Calculated properties

Task: estimate the PBEsol+DMFT result for Fe1 In3 Mn2 (space group P4/mmm, #123).
Answer: largest lasting moment of a d shell in the paramagnet 3.158 μB and largest instantaneous moment of a d shell 3.380 μB

Task: estimate the PBEsol+DMFT result for manganese monotelluride (space group F-43m, #216).
Answer: largest lasting moment of a d shell in the paramagnet 4.825 μB and largest instantaneous moment of a d shell 4.843 μB

Q: What does PBEsol+DMFT give for MoGeSi (space group C2/c)?
A: The largest lasting moment of a d shell in the paramagnet is 0.009 μB, the largest instantaneous moment of a d shell is 1.712 μB and the mass enhancement of the quasiparticles is 1.071.

Q: What does PBEsol+DMFT give for Fe1 La2 Rh4 Sb3 (space group P-4m2, #115) (on the lattice of La2Rh4FeAs3)?
A: The largest lasting moment of a d shell in the paramagnet is 2.502 μB and the largest instantaneous moment of a d shell is 2.727 μB.

Task: estimate the PBEsol+DMFT result for Nb1 P2 Ta1 (space group Pmm2, #25) (-0.75% biaxial strain in the (010) plane).
Answer: largest lasting moment of a d shell in the paramagnet 0.051 μB, largest instantaneous moment of a d shell 1.714 μB and mass enhancement of the quasiparticles 1.042

Q: What does PBEsol+DMFT give for Pd1 Pt1 S2 (space group I4122, #98)?
A: The largest lasting moment of a d shell in the paramagnet is 0.000 μB and the largest instantaneous moment of a d shell is 0.829 μB.

Q: What does PBEsol+DMFT give for Al1 Ga1 Ir4 Ni2 (space group P4/mmm, #123)?
A: The largest lasting moment of a d shell in the paramagnet is 0.358 μB, the largest instantaneous moment of a d shell is 1.080 μB and the mass enhancement of the quasiparticles is 1.392.

Task: estimate the PBEsol+DMFT result for MoAl (space group Fd-3m).
Answer: largest lasting moment of a d shell in the paramagnet 0.043 μB, largest instantaneous moment of a d shell 1.726 μB and mass enhancement of the quasiparticles 1.088